Computed values

At the HSE06 hybrid DFT level, the (001) tetragonal PtNiSi surface (space group P4/nmm, #129) (12.0 Å thick film) shows a work function of 4.87 eV. According to HSE06 hybrid DFT, the (100) monoclinic MgBi₂ surface (space group C2/m, #12) (10.2 Å thick film) (remark: doubtful) has a work function of 4.35 eV. At the r2SCAN meta-GGA level, the (112) orthorhombic Sc₂Pt surface (space group Pnma, #62) shows a work function of 3.52 eV. According to DFT-LDA, the (001) orthorhombic CaAgGe₂ surface (space group Pnma, #62) (11.1 Å thick film) has a work function of 4.00 eV. According to DFT (PBEsol), the (112̄0) rhombohedral Cu₃₇Ga₉Si₆ surface (space group R3m, #160) has a work function of 4.75 eV. At the r2SCAN meta-GGA level, the (001) tetragonal Zr₂NbZn surface (space group P4/mmm, #123) (outermost layer Zn, subsurface Zr) shows a work function of 4.42 eV. At the DFT-LDA level, the (10-10) surface of MgYAl (space group P-62m) (19.0 Å film) shows a work function of 3.42 eV. At the vdW-DF-cx level, an isolated sheet of orthorhombic TaMoS₄ (space group Pmma, #51) (layer number N = 1) shows a work function of 6.07 eV. According to DFT (PBEsol), the (211) surface of LuCr2Ga4 (space group I4/mmm) has a work function of 4.35 eV. At the r2SCAN meta-GGA level, the (101̄0) trigonal Ba₃CaIr₂O₉ surface (space group P3̄m1, #164) (outermost layer 2 O, subsurface BaIr) shows a work function of 4.86 eV. At the r2SCAN meta-GGA level, the (100) surface of SrZn4Ge3 (space group P4/mmm) (ending in SrZn2Ge over Zn2Ge2) shows a work function of 3.54 eV. According to r2SCAN meta-GGA, the (001) tetragonal Ta₂Ru surface (space group I4/mmm, #139) has a work function of 3.60 eV. According to r2SCAN meta-GGA, the (101) surface of Sr2Cu3Ge5 (space group Ibam) has a work function of 3.73 eV. At the r2SCAN meta-GGA level, the (111) cubic AuGa₂ surface (space group Fm3̄m, #225) shows a work function of 4.37 eV. According to DFT (PBEsol), the (10-10) surface of CaPd2Sn (space group P63/mmc) (7.9 Å film) has a work function of 3.56 eV. At the r2SCAN meta-GGA level, a (100) slab of orthorhombic calcium ruthenium trioxide (CaRuO₃) (space group Pnma, #62) shows a work function of 4.50 eV. At the r2SCAN meta-GGA level, the (112) orthorhombic Fe₃B₄ surface (space group Immm, #71) (outermost layer B, subsurface FeB) shows a work function of 4.88 eV. At the DFT-LDA level, the (100) tetragonal MoPtNi₂ surface (space group I4/mmm, #139) (3.7 Å thick film) shows a work function of 4.95 eV. At the HSE12s level, the (101) tetragonal Au₂In surface (space group I4/mcm, #140) (13.6 Å thick film) shows a work function of 4.57 eV. At the v2-sregTM level, the (001) surface of CrB-type YSi (space group Cmcm) (17.1 Å film) shows a work function of 3.19 eV. At the HISS level, the (11-20) surface of Sn3Ge4C (space group P3m1) (6.1 Å film) shows a work function of 4.42 eV. According to r2SCAN meta-GGA, the (001) surface of CaZn2Al2 (space group I4/mmm) (ending in half a plane of Ca over Zn) has a work function of 2.81 eV. According to r2SCAN meta-GGA, the (111) surface of zinc-blende GeSi (space group F-43m) (ending in Ge over Si) has a work function of 4.73 eV. At the r2SCAN meta-GGA level, the (100) surface of FePS (space group P21/c) (ending in S over Fe) shows a work function of 5.09 eV.